DFT results

TiMo4Cr3N8 (P3m1) by MACE-MPA-0 (machine-learned potential) => unit cell volume (16 atoms) 150.8 Å³
CsVCl6 (F-43m) by PBEsol => unit-cell volume (32 atoms) 1006 Å³
Sr2ZrTiO6 (Amm2) by MACE-MPA-0+D3(BJ) (machine-learned potential) => conventional cell volume 265.7 Å³, number of atoms in the cell 20, volume per atom 13.28 Å³
Pd2Ta5Mo2N6 (R3m) by r2SCAN+rVV10 => cell volume (hexagonal axes) 518.9 Å³, number of atoms in the cell 45